Formula & Symmetry & Theory & Remark & Average volume per atom [A^3/atom] \\
\hline
ReMnIr6 & P-6m2 & r2SCAN meta-GGA & - & 14.1 \\
BiNbTi & P4/nmm & HSE06 hybrid DFT & - & 19.4 \\
UAuPb₂S₅ & Cmc2₁ & r2SCAN+rVV10 & - & 24.2 \\
InAg₆La₂ & P3̄m1 & r2SCAN meta-GGA & - & 22.7 \\
Nb₄ZnS₈ & F4̄3m & r2SCAN+rVV10 & - & 19.2 \\
ordered LaGa₀.₅Al₃.₅ & P4mm & r2SCAN meta-GGA & - & 20.9 \\
YLa₅Se₆ & C2/m & r2SCAN+rVV10 & - & 27.3 \\
Nb₂C & P3̄m1 & MACE-MPA-0 (machine-learned potential) & - & 14.1 \\
La5Zn4Al & P4/mmm & r2SCAN meta-GGA & - & 26.7 \\
InCr₄GeC₂ & P6̄m2 & r2SCAN meta-GGA & - & 12.8 \\
RuZr₂Ge & P2₁/m & HSEsol & - & 18.3 \\
VSn₃N & C2/m & GGA-PBEsol & doubtful: the cells may differ in a second way, such as a distortion that only some of them made, so their differences needn't come from the stated change & 20.8 \\
In₃Sc₂La & P4/mmm & r2SCAN meta-GGA & - & 25.0 \\
ZrZnCaS₄ & P4₁22 & r2SCAN meta-GGA & - & 22.4 \\
PdCa₂SrN & P4/mmm & r2SCAN meta-GGA & - & 23.5 \\
GaAuBa & Pnma & r2SCAN meta-GGA & - & 25.9 \\